Computed values

Cu3Sn in Pm-3m | PET-OMat-S (machine-learned potential) | unit-cell volume 58.10 Å³ | number of atoms in the cell 4
HfTiO4 in P21212 | hybrid DFT (HSE06) | unit-cell volume (12 atoms) 134.2 Å³ | volume per atom 11.18 Å³